Calculated properties

Calculations on Pt$_3$Au in Pm$\bar{3}$m, #221 with r2SCAN meta-GGA yield a ΔE$_f$ of 0.05 eV atom⁻¹. Calculations on tetragonal SrHCl(001) deposited on B1 CdO(100) with r2SCAN+rVV10 yield a work of separation of 0.38 J/m2, a shortest nearest-neighbour distance across the interface of 2.74 angstrom and an interface dipole (ID) of 0.15 eV. With r2SCAN with HSE06 band edges, we obtain for a silver vacancy (V$_{Ag}$) in Ag$_2$W$_2$O$_7$ in P$\bar{1}$, #2 (Wyckoff 2i, x = 0.22, y = 0.83, z = 0.54, at equilibrium with the decomposition phases) (remark: further charges may be stable) a defect formation energy at the valence band maximum (q = 0) of 1.51 eV and a defect formation energy at the valence band maximum (q = -1) of 2.06 eV. With r2SCAN meta-GGA, we obtain for northupite (Na$_3$Mg(CO$_3$)$_2$Cl) (at T = 300 K) a phonon thermal conductivity of 1.3 W m-1 K-1, an isotope-pure lattice thermal conductivity (LTC) of 1.3 W m-1 K-1, a polycrystalline lattice thermal conductivity (100 nm grain size) of 1.1 W m-1 K-1, a lattice component of thermal diffusivity of 0.58 mm²/s and a heat capacity at constant volume (C$_v$) of 2.20 MJ/(m³ K). Calculations on Nb$_5$W$_3$ in P4/mmm, #123 with r2SCAN meta-GGA yield a rigidity modulus of 54.0 GPa, a tensile modulus of 150 GPa, a Poisson's ratio ν of 0.39, a ρ of 12.3 g/cm3, an incompressibility K of 220 GPa and an A^U of 1.1. With r2SCAN + spin-orbit coupling, we obtain for AlGeSe in R-3m (remark: The undoped crystal's own electrons and holes change the coefficient by 10 μV/K or more up to 10¹⁸ per cm³ at 900 K, and the second set's often at heavier doping and lower temperature too. Those values hang on the gap, and on giving electrons and holes the same relaxation time. r2SCAN usually makes a gap too narrow. HSE06 gives these bands a gap of 1.27 eV) an intrinsic S$_{aa}$(600 K) of 249 μV K⁻¹, an intrinsic S$_{aa}$(900 K) of 119 μV K⁻¹, a thermopower S (undoped, c direction, 600 K) of -1099 μV K⁻¹ and a thermopower S (undoped, c direction, 900 K) of -788 μV K⁻¹. With r2SCAN meta-GGA, we obtain for LiIrAl$_2$ in Fm$\bar{3}$m, #225 a small-sphere absorption in water over the 400–700 nm range of 31 μm²/μm³ and a small-sphere absorption in water over the 700–1350 nm range of 2.7 μm²/μm³. With rev-vdW-DF2, we obtain for Bi$_2$Te$_3$SeCl$_8$ in P1, #1 a cell volume per atom of 31.3 Å³ per atom.